Calculated properties

| Formula | Space group | Case | Method | Remark | Result |
|---|---|---|---|---|---|
| monoclinic BiSb₃Te₆ | C2/m, No. 12 | C2/m ordering, 37% unlike pairs | PET-OMat-S (machine-learned potential) | - | formation energy -0.02 eV per atom |
| triclinic AlGa₃O₆ | P1̄, No. 2 | - | r2SCAN | - | orientation-averaged linear CTE (200 K) 3.4 ×10⁻⁶ K⁻¹; orientation-averaged linear CTE (300 K) 5.0 ×10⁻⁶ K⁻¹; orientation-averaged linear CTE (400 K) 5.9 ×10⁻⁶ K⁻¹; orientation-averaged linear CTE (500 K) 6.4 ×10⁻⁶ K⁻¹; orientation-averaged linear CTE (700 K) 6.9 ×10⁻⁶ K⁻¹; orientation-averaged linear CTE (1000 K) 7.2 ×10⁻⁶ K⁻¹ |
| tetragonal AlB₂Cr₂ | P4/mbm, No. 127 | - | r2SCAN | - | Cr 3d orbital occupancy per atom 5.3; EF-referenced center of mass of the occupied Cr 3d partial DOS -2.23 eV; Al 3p orbital occupancy per atom 1.9; EF-referenced center of mass of the occupied Al 3p partial DOS -5.12 eV; B 2p orbital occupancy per atom 2.6; EF-referenced center of mass of the occupied B 2p partial DOS -4.58 eV |
| orthorhombic La₃O₆Tl | Cmc2₁, No. 36 | - | r2SCAN shifted to the HSE06 gap | - | direct absorption edge (α = 1 μm⁻¹) 3.30 eV; theoretical absorption onset relative to the band gap 0.14 eV; direct absorption edge (α = 10 μm⁻¹) 3.61 eV; direct absorption coefficient at 589 nm 0.00 per μm; ideal solar cell efficiency for a 0.5 μm thick absorber with direct absorption only 2.1 % |
| Ta2PtCu | Pmm2 | - | r2SCAN | - | colour parameter L* 76; CIELAB red-green coordinate a* 2; colour coordinate b* -2; metric chroma C*ab 3 |
| Sr2ZnTeS5 | Cmc21 | - | r2SCAN | - | E above hull 52 meV atom⁻¹; atomization energy per atom 3.73 eV per atom; mass per unit volume 4.08 g/cm3; E_form (SOC) -1.268 eV per atom |
| orthorhombic Ag₂F₇MgSc | Imm2, No. 44 | - | r2SCAN | has imaginary modes | most negative phonon frequency -30 cm⁻¹; phonon cut-off frequency ν_max 605 cm⁻¹; highest LO phonon frequency at Γ 605 cm⁻¹ |
| tetragonal AgMg₆Rh | I4/mmm, No. 139 | (100) surface, thickness t = 6.8 Å | rev-vdW-DF2 | doubtful | N(E) within ~0.2 eV of EF 0.310 states/eV per atom |
| rhombohedral CrMn₃S₆ | R3̄, No. 148 | (0001) surface, Cr-terminated, with 3 S beneath | r2SCAN | - | work function φ 3.66 eV |
| B33 HfPt | Cmcm, No. 63 | - | r2SCAN | - | ħω_max 20 meV |
| orthorhombic Ca₂CdO₃ | Immm, No. 71 | - | r2SCAN | - | E above hull 0.0 meV atom⁻¹; atomization energy per atom 4.87 eV per atom; mass per unit volume 4.94 g/cm3 |
| rhombohedral Al₂Co₃Mo₃ | R32, No. 155 | at 8 GPa | EAM (force field) | - | frequency of the lowest Γ-point optical mode (negative values denote imaginary frequencies) 80.72 cm⁻¹ |
| Cs2Na2P2Se6 | C2/m | - | HSE06 | - | theoretical smallest direct band-gap energy Eg,dir 2.39 eV; theoretical SOC-corrected band gap 2.35 eV |
| Zr2B | R-3m | - | r2SCAN | - | modulus of elasticity in shear 64.7 GPa; elastic modulus (E) 165 GPa; Poisson's ratio ν 0.28; mass per unit volume 6.28 g/cm3; bulk modulus B 124 GPa; universal anisotropy factor AU 1.6 |
| silicon zirconium aluminum oxynitride glass (Zr/(Si+Zr+Al) = 0.22, Al/(Si+Zr+Al) = 0.12, N/(N+O) = 0.66) | - | - | r2SCAN+rVV10 | a learned potential made the glass | vibrational specific heat (harmonic, T = 100 K) 0.179 J/g·K; vibrational specific heat (harmonic, T = 150 K) 0.305 J/g·K; vibrational specific heat (harmonic, T = 200 K) 0.417 J/g·K; vibrational specific heat (harmonic, T = 250 K) 0.512 J/g·K; vibrational specific heat (harmonic, T = 300 K) 0.590 J/g·K; vibrational specific heat (harmonic, T = 400 K) 0.704 J/g·K |
| Li3NiCoMnO6 | C2 | - | LDA | - | maximum phonon frequency at Γ with the non-analytical term correction 626 cm⁻¹ |